Computed values

Within DD-RSH-CAM, interstitial P (P_i) in Al7BN8 [Cm] is found to have an avg. phonon energy (e⁻ capture at q = +2) of 64 meV.